Calculated properties

We ran r²SCAN shifted to the HSE06 gap on double perovskite NaPr2IrO6 and found that its principal refractive index at 589 nm (axis inclined 3° to c) is 2.16, its n (λ = 589 nm, E nearly ⊥ bc) is 2.36 and its n (E ∥ b, λ = 589 nm) is 2.84.
When La4Ru2Sn (Cc) is calculated with DFT-r2SCAN, the partial DOS of La 5d states at E_F per eV and La atom is 0.28, the partial DOS of La 4f states at E_F per eV and La atom is 0.029, the partial DOS of Ru 4d states at E_F per eV and Ru atom is 0.18, the partial DOS of Sn 5s states at E_F per eV and Sn atom is 0.012 and the partial DOS of Sn 5p states at E_F per eV and Sn atom is 0.27.
When tetragonal Mg4CdS5 (I-4m2) is calculated with DFT-PBEsol, the elastic stiffness constant C13 is 52.56 GPa, the elastic stiffness constant C33 is 69.70 GPa, the elastic stiffness constant C44 is 27.32 GPa, the Poisson's ratio from the Hill-averaged bulk and shear moduli is 0.362, the polycrystalline longitudinal elastic wave velocity v_l is 5.567 km s⁻¹ and the polycrystalline shear wave velocity is 2.590 km s⁻¹.
When Ba6Pt2S (R-3) is calculated with DFT-r2SCAN, the wavelength of the dip in R(λ) is 470 nm and the reflectance at the dip is 12 %.
When the Zn0.875Cd0.125Se–Al0.625Ga0.375As0.5P0.5 heterointerface (substrate: GaAs(110)) is calculated with HSE06 + SOC (remark: this method failed a lab check: barrier for electrons), the conduction band discontinuity ΔE_c (positive if higher in Al0.625Ga0.375As0.5P0.5) is 0.245 eV.
When cubic Mg8Pt4B (Fd-3m) is calculated with DFT-r2SCAN, the EFG V_zz (B) is 0.00 ×10²¹ V/m².
When tetragonal KNaMoO2F4 (P4/nmm) is calculated with DFT-r2SCAN, the EFG V_zz (F) is -8.65 ×10²¹ V/m² and the fluorine electric field gradient (EFG) asymmetry parameter is 0.80.
We ran r²SCAN+SOC on a (0 1 0)-oriented monoclinic HgZnS2 surface (Cm) (film 7.9 angstroms in thickness) (remark: doubtful: it includes the strain energy of another functional's geometry) and found that its γ_surf is 0.34 J/m².
We ran DFT-r2SCAN on trigonal SrBi2O6 (P-31m) and found that its B/G ratio is 2.19, its longitudinal sound velocity is 4.38 km s⁻¹, its transverse sound velocity is 2.33 km s⁻¹, its average sound speed v_avg is 2.61 km s⁻¹, its Debye temperature is 308 K and its minimal lattice thermal conductivity (k_min) is 0.79 W/(m K).
We ran DFT-r2SCAN on trigonal Cs2RhF6 (P-3m1) and found that its formation energy is -2.48 eV atom⁻¹.
When monoclinic MgTi5O10 (P21/m) is calculated with DFT-r2SCAN, the magnetization is 0.13 T and the Fermi-level spin polarization is 100 %.
When Sr9CaSi6 (I4/m) is calculated with DFT-r2SCAN, the K_0 is 35 GPa.
When RbTl2YI6 (R3) is calculated with r²SCAN+rVV10, the formation energy is -1.25 eV atom⁻¹.
When the hexagonal V2AlC(0001)/tetragonal PtS(101) interface is calculated with r²SCAN+rVV10 (remark: this method failed a lab check: work of separation), the work of separation is 3.65 J/m².
When tetragonal Rh2TiAl (I4/mmm) is calculated with DFT-r2SCAN (remark: metallic, and in good metals electrons carry most of the heat), the carrier thermal conductivity LσT at room temperature calculated with PBEsol is 26 W/(m K), the B/G ratio is 2.17, the longitudinal sound velocity is 6.46 km s⁻¹, the transverse sound velocity is 3.45 km s⁻¹, the average sound speed v_avg is 3.86 km s⁻¹, the Debye temperature is 476 K and the minimal lattice thermal conductivity (k_min) is 1.3 W/(m K).
When orthorhombic La2O2(O2) (Immm) is calculated with DFT-r2SCAN, the shear modulus G is 28.2 GPa, the Young's modulus is 77.1 GPa, the Poisson's ratio is 0.37, the calculated density is 5.73 g/cm3, the modulus of hydrostatic compression is 94.6 GPa and the A^U is 7.6.